{"compound": "Ti2Pd2Sn", "space_group": "Cmcm", "method": "r2SCAN", "volume of the conventional unit cell [Å³]": 332.4, "number of formula units Z": 4}